At the r2SCAN+SOC level, conduction electrons in AsGa4P3 [P-43m, #215] shows a Seebeck coefficient at 600 K (doping 1e+18 per cm³) of -500 μV/K, a Seebeck coefficient at 600 K (doping 1e+19 per cm³) of -312 μV/K, a Seebeck coefficient at 600 K (doping 1e+20 per cm³) of -185 μV/K and a Seebeck coefficient at 600 K (doping 1e+21 per cm³) of -109 μV/K.

At the DFT-HSE06 level, the V_P–Mg_Ga center in zinc-blende GaP shows a transition level above valence band (-2/-3) of 2.22 eV and a transition level below conduction band (-2/-3) of 0.02 eV.